Cr3 Rb3 S1 Se5 (Cm, monoclinic)
functional: DFT (PBEsol)
cell volume V: 559.5 Å³
number of formula units Z: 2

Bi2 Ga4 O10 (P21212, orthorhombic)
functional: r2SCAN+rVV10
volume of the unit cell: 401.6 Å³
number of formula units Z: 2
volume per atom: 12.55 Å³

Au1 Cs2 K2 (P4/mmm, tetragonal)
functional: DFT (r2SCAN)
volume of the conventional unit cell: 354.7 Å³
number of formula units Z: 1
volume per atom: 70.93 Å³

CuPt-ordered InGaSb2
functional: MS2
volume of the unit cell (hexagonal axes): 376.5 Å³
number of formula units Z: 3

Ge2 Ni1 Pd2 Pt1 (P-6m2, hexagonal)
functional: DFT (PBEsol)
volume of the unit cell (6 atoms): 84.82 Å³

Cu2 O4 Sr1 (I41/a, tetragonal)
functional: r2SCAN+rVV10
volume of the conventional unit cell (28 atoms): 331.0 Å³

Ge1 Ta1 Ti1 (I4/mmm, tetragonal)
functional: DFT (r2SCAN)
unit cell volume: 193.9 Å³
number of atoms in the cell: 12
volume per atom: 16.16 Å³

zinc-blende ZnSe (F-43m, cubic)
functional: DFT (PBE)
unit cell volume (Z = 4): 188.2 Å³

Ga1 Ir1 Ru1 Zn1 (F-43m, cubic)
functional: CHGNet 0.3.0 (machine-learned potential)
cell volume (Z = 4): 222.8 Å³

Co1 Ge1 H2 Y1 (P-6m2, hexagonal)
functional: r2SCAN+rVV10
unit cell volume: 59.75 Å³
number of atoms in the cell: 5
volume per atom: 11.95 Å³

Cd1 Li2 S4 Si1 (P-421m, tetragonal)
functional: DFT (r2SCAN)
unit cell volume (16 atoms): 336.0 Å³

Co11Si5 (Pm-3m)
functional: DFT (r2SCAN)
unit-cell volume (Z = 1): 169.0 Å³
volume per atom: 10.56 Å³

La2CoMnO6 (P21/c)
functional: PBE+U
unit-cell volume (20 atoms): 243.0 Å³

zinc-blende SnSi
functional: DFT (PBEsol)
cell volume V: 215.8 Å³
number of formula units Z: 4

Ir1 Rh1 Ti1 Zn1 (F-43m, cubic)
functional: DFT (r2SCAN)
unit cell volume (16 atoms): 223.0 Å³

Cl1 S1 Zr1 (Pmmn, orthorhombic)
functional: DFT (r2SCAN)
unit cell volume: 140.0 Å³
number of formula units Z: 2
volume per atom: 23.34 Å³

cubic perovskite rubidium magnesium fluoride (Pm-3m, cubic)
functional: PET-MAD-S 1.6 (machine-learned potential)
unit cell volume: 66.72 Å³
number of atoms in the cell: 5

Mo1 Ni3 O6 (C2/m, monoclinic)
functional: r2SCAN+U
volume of the conventional unit cell: 887.2 Å³
number of atoms in the cell: 80

In1 Ni2 Sb1 (P-6m2, hexagonal)
functional: DFT (PBE)
volume of the conventional unit cell (Z = 1): 70.52 Å³

Ti3MoB4 (R-3m)
functional: PET-OMat-S (machine-learned potential)
unit cell volume (hexagonal axes): 273.5 Å³
number of formula units Z: 3

MnCoPd2Pt8 (I4mm)
functional: MACE-MPA-0 (machine-learned potential)
cell volume: 364.1 Å³
number of atoms in the cell: 24

O4 Se3 Y4 (Amm2, orthorhombic)
functional: OFR2
conventional cell volume: 386.8 Å³
number of atoms in the cell: 22
volume per atom: 17.58 Å³

Cr1 Fe1 O7 V1 (P63, hexagonal)
functional: r2SCAN+U
cell volume (20 atoms): 325.6 Å³
volume per atom: 16.28 Å³

antifluorite potassium selenide (Fm-3m, cubic)
functional: revPBE+D3
unit cell volume (12 atoms): 444.1 Å³